Simulation summary

When CaIn2O4 (space group Cmcm) (at 300 K) is calculated with r2SCAN, the lattice thermal conductivity within one 100 nm grain (a) is 7.0 W/(m K), the lattice thermal conductivity within one 100 nm grain (b) is 4.1 W/(m K) and the lattice thermal conductivity within one 100 nm grain (c) is 3.9 W/(m K). We ran r2SCAN on Ba2Hf7O16 (space group R-3) (T = 300 K) and found that its lattice thermal conductivity within one 100 nm grain (a) is 3.0 W/(m K), its lattice thermal conductivity within one 100 nm grain (b) is 3.0 W/(m K) and its lattice thermal conductivity within one 100 nm grain (c) is 3.8 W/(m K). We ran r2SCAN on CaBiO3 (space group R3) (at 300 K) and found that its lattice thermal conductivity within one 100 nm grain (a) is 2.5 W/(m K), its lattice thermal conductivity within one 100 nm grain (b) is 2.5 W/(m K) and its lattice thermal conductivity within one 100 nm grain (c) is 2.1 W/(m K). When SmPS4 (space group I41/acd) (at 600 K) is calculated with r2SCAN, the lattice thermal conductivity within one 100 nm grain (a) is 0.80 W/(m K), the lattice thermal conductivity within one 100 nm grain (b) is 0.80 W/(m K) and the lattice thermal conductivity within one 100 nm grain (c) is 0.85 W/(m K).